DFT results

r2SCAN meta-GGA predicts that CuZnPdF6 (P-31c) has an effective valence band density of states (300 K) of 7.4e+19 cm⁻³, a splitting between the top valence band and the next same-spin band of 0.15 eV and a depth of the opposite-spin valence-band top below the VBM of 0.84 eV. r²SCAN+rVV10 predicts that CeS2Cl2 (C2/m, #12) has an effective valence band density of states (300 K) of 9.9e+20 cm⁻³ and an E(VB) − E(VB−1) of 0.43 eV.